Task: estimate the r2SCAN+rVV10 shifted to the HSE06 gap result for Rb₃Bi₂NpSe₆ (space group C2/m).
Answer: refractive index n for 589 nm light polarised normal to (001) 2.60, refractive index at 589 nm in a direction 29° from the a axis 2.87 and n(589 nm) at 29° from the b axis 2.87

Q: What does r2SCAN+rVV10 shifted to the HSE06 gap give for TlCoUSe₃ (space group Cmcm)?
A: The n_a(589 nm) is 3.49, the refractive index at 589 nm for light polarized along b is 3.03 and the refractive index for 589 nm light polarised parallel to the c-axis is 3.87.

Q: What does r2SCAN+U+rVV10 shifted to the HSE06 gap give for K₂TlWBr₈ (space group P1̄)?
A: The principal refractive index at 589 nm (axis inclined 35° to c) is 1.88, the refractive index at 589 nm in a direction 43° from the a axis is 1.99 and the n(589 nm) at 37° from the b axis is 2.34.

Task: estimate the r2SCAN shifted to the HSE06 gap with spin–orbit coupling result for CsTlCdBr₄ (space group P2₁/m).
Answer: refractive index at 589 nm for light polarized along b 1.94, n (λ = 589 nm, E nearly ⊥ bc) 1.97 and principal refractive index at 589 nm (axis inclined 5° to c) 2.03

Q: What does r2SCAN shifted to the HSE06 gap give for Ba₃Ti₂O₇ (space group Fmm2)?
A: The n_a(589 nm) is 2.20, the refractive index at 589 nm for light polarized along b is 2.25 and the refractive index for 589 nm light polarised parallel to the c-axis is 2.17.

Task: estimate the r2SCAN+U shifted to the HSE06 gap result for MgZn₂Ti₃O₈ (space group C2/m).
Answer: refractive index at 589 nm for light polarized along b 2.59, refractive index at 589 nm in a direction 18° from the a axis 2.70 and principal refractive index at 589 nm (axis inclined 16° to c) 2.03

Q: What does r2SCAN shifted to the HSE06 gap give for FeAsP (space group Pmn2₁)?
A: The n_a(589 nm) is 4.39, the refractive index at 589 nm for light polarized along b is 4.61 and the refractive index for 589 nm light polarised parallel to the c-axis is 4.92.

Q: What does r2SCAN+rVV10 shifted to the HSE06 gap give for C₈H₆Cl₂LiN₂O₅ (space group P1̄)?
A: The refractive index at 589 nm in a direction 28° from the a axis is 0.99, the n(589 nm) at 47° from the b axis is 2.41 and the principal refractive index at 589 nm (axis inclined 27° to c) is 2.45.

Task: estimate the r2SCAN shifted to the HSE06 gap result for ThTiO₄ (space group I4₁/amd).
Answer: real part of the refractive index at 589 nm with the electric field perpendicular to c 1.97 and refractive index for 589 nm light polarised parallel to the c-axis 2.13

Q: What does r2SCAN+U shifted to the HSE06 gap give for V₂O₃F₃ (space group P1)?
A: The refractive index at 589 nm in a direction 57° from the a axis is 2.04, the n(589 nm) at 34° from the b axis is 2.18 and the principal refractive index at 589 nm (axis inclined 35° to c) is 2.42.

Q: What does r2SCAN shifted to the HSE06 gap give for Ba2NpO3N (space group Immm)?
A: The n_a(589 nm) is 2.38, the refractive index at 589 nm for light polarized along b is 2.07 and the refractive index for 589 nm light polarised parallel to the c-axis is 2.10.

Q: What does r2SCAN+rVV10 shifted to the HSE06 gap give for C₂₆H₂₀N₂O₂S₄ (space group P1̄)?
A: The n(589 nm) at 32° from the b axis is 1.70, the refractive index at 589 nm in a direction 42° from the a axis is 2.71 and the principal refractive index at 589 nm (axis inclined 41° to c) is 3.39.

Q: What does r2SCAN+rVV10 shifted to the HSE06 gap give for Ra₂H₂Te (space group I4/mmm)?
A: The real part of the refractive index at 589 nm with the electric field perpendicular to c is 2.38 and the refractive index for 589 nm light polarised parallel to the c-axis is 2.41.

Task: estimate the r2SCAN+rVV10 shifted to the HSE06 gap result for silver tetrafluoroaurate (AgAuF₄) (space group Immm).
Answer: n_a(589 nm) 1.68, refractive index at 589 nm for light polarized along b 1.93 and refractive index for 589 nm light polarised parallel to the c-axis 1.78

Q: What does r2SCAN+rVV10 shifted to the HSE06 gap give for KBiHgBr6 (space group P312)?
A: The real part of the refractive index at 589 nm with the electric field perpendicular to c is 2.12 and the refractive index for 589 nm light polarised parallel to the c-axis is 2.09.

Task: estimate the r2SCAN shifted to the HSE06 gap result for RbGaCr2O8 (space group C2/m).
Answer: n (λ = 589 nm, E nearly ⊥ bc) 2.02, refractive index at 589 nm for light polarized along b 2.06 and principal refractive index at 589 nm (axis inclined 7° to c) 2.06

Task: estimate the r2SCAN shifted to the HSE06 gap result for Na₅InO₄ (space group Pmmn).
Answer: n_a(589 nm) 1.73, refractive index at 589 nm for light polarized along b 1.75 and refractive index for 589 nm light polarised parallel to the c-axis 1.72

Task: estimate the r2SCAN+rVV10 shifted to the HSE06 gap result for RbNaMgTe₂ (space group I4̄m2).
Answer: real part of the refractive index at 589 nm with the electric field perpendicular to c 2.34 and refractive index for 589 nm light polarised parallel to the c-axis 2.38

Task: estimate the r2SCAN shifted to the HSE06 gap result for Ag2GeO4 (space group Fddd).
Answer: n_a(589 nm) 6.62, refractive index at 589 nm for light polarized along b 2.58 and refractive index for 589 nm light polarised parallel to the c-axis 6.03

Task: estimate the r2SCAN+U shifted to the HSE06 gap result for Sr₂Co₂O₅ (space group P1).
Answer: n(589 nm) nearly ⊥ ab 2.42, refractive index at 589 nm in a direction 23° from the a axis 3.01 and n(589 nm) at 25° from the b axis 3.17

Task: estimate the r2SCAN+U+rVV10 shifted to the HSE06 gap result for TlCoCl4 (space group P-1).
Answer: refractive index at 589 nm in a direction 35° from the a axis 2.27, principal refractive index at 589 nm (axis inclined 27° to c) 2.35 and n(589 nm) at 21° from the b axis 2.66

Q: What does r2SCAN shifted to the HSE06 gap with spin–orbit coupling give for Ga2Po5 (space group I4/m)?
A: The real part of the refractive index at 589 nm with the electric field perpendicular to c is 3.29 and the refractive index for 589 nm light polarised parallel to the c-axis is 4.00.

Task: estimate the r2SCAN+U shifted to the HSE06 gap result for Pb2MnPuO6 (space group C2/m).
Answer: principal refractive index at 589 nm (axis inclined 41° to c) 2.36, n(589 nm) at 40° from the b axis 2.48 and refractive index at 589 nm in a direction 18° from the a axis 2.62

Q: What does r2SCAN+U shifted to the HSE06 gap give for NaHf₂VF₁₁ (space group C2/m)?
A: The refractive index for 589 nm light polarised parallel to the c-axis is 1.48, the refractive index at 589 nm for light polarized along b is 1.50 and the index of refraction for 589 nm light polarized perpendicular to the bc-plane is 1.53.

Task: estimate the r2SCAN+rVV10 shifted to the HSE06 gap result for C₁₀H₁₇Br₂N₃ (space group P2₁).
Answer: principal refractive index at 589 nm (axis inclined 8° to c) 1.67, refractive index at 589 nm for light polarized along b 1.76 and n (λ = 589 nm, E nearly ⊥ bc) 1.83

Q: What does r2SCAN shifted to the HSE06 gap give for Cs₃Nd₂HoO₆ (space group C2/m)?
A: The refractive index n for 589 nm light polarised normal to (001) is 1.91, the n_a(589 nm) is 1.98 and the refractive index at 589 nm for light polarized along b is 1.98.

Task: estimate the r2SCAN+rVV10 shifted to the HSE06 gap result for Cs₄K₂BiP (space group P6̄m2).
Answer: real part of the refractive index at 589 nm with the electric field perpendicular to c 0.92 and refractive index for 589 nm light polarised parallel to the c-axis 2.65

Task: estimate the r2SCAN+rVV10 shifted to the HSE06 gap result for Bi2Se2S (space group Pnma).
Answer: n_a(589 nm) 4.74, refractive index at 589 nm for light polarized along b 5.34 and refractive index for 589 nm light polarised parallel to the c-axis 5.30

Task: estimate the r2SCAN shifted to the HSE06 gap result for Ag₂GaBSe₄ (space group I4̄).
Answer: real part of the refractive index at 589 nm with the electric field perpendicular to c 3.06 and refractive index for 589 nm light polarised parallel to the c-axis 3.03

Task: estimate the r2SCAN shifted to the HSE06 gap result for PbTeO4 (space group C2/c).
Answer: principal refractive index at 589 nm (axis inclined 34° to c) 2.24, refractive index at 589 nm for light polarized along b 2.28 and refractive index at 589 nm in a direction 19° from the a axis 2.31

Task: estimate the r2SCAN+U shifted to the HSE06 gap result for CaCrP4O12 (space group C2/c).
Answer: refractive index at 589 nm in a direction 50° from the a axis 1.56, refractive index at 589 nm for light polarized along b 1.58 and principal refractive index at 589 nm (axis inclined 20° to c) 1.59

Task: estimate the r2SCAN+rVV10 shifted to the HSE06 gap result for NaTlCeCl₆ (space group P3̄1c).
Answer: real part of the refractive index at 589 nm with the electric field perpendicular to c 2.05 and refractive index for 589 nm light polarised parallel to the c-axis 2.09